DFT results

[HSE06 hybrid DFT] monoclinic ZrO2, migration of the W interstitial, +2 charge state: energy barrier for migration along [1 0 1] = 3.20 eV
[HSE06 hybrid DFT] rutile GeO2, migration of the N interstitial, +1 charge state (remark: this method missed its lab check): barrier to long-range migration in 3D = 0.95 eV